compound & space group & case & method & result \\
\hline
CsTlO2 & P63/mmc & temperature: 300 & HSE06 & lattice thermal conductivity along the c axis at 300 K (BTE, HSE06) 1.78 W/mK \\
PRu$_{2}$Zn$_{2}$ & P4/mbm, no. 127 & - & r2SCAN & mean atoms-in-molecules (AIM) basin volume for Ru 16.2 Å^3; mean atoms-in-molecules (AIM) basin volume for Zn 12.4 Å^3; mean atoms-in-molecules (AIM) basin volume for P 14.8 Å^3 \\